Formula & Functional & Remark & Electronic contribution to the dielectric constant & Relative permittivity ε$_r$ (static) \\
\hline
ZnO-SnO$_2$-In$_2$O$_3$-Ga$_2$O$_3$ glass (35.4 mol% SnO$_2$, 15.2 mol% In$_2$O$_3$ and 11.4 mol% Ga$_2$O$_3$, balance ZnO) & r²SCAN+rVV10 & a learned potential made the glass & 4.25 & 16.4 \\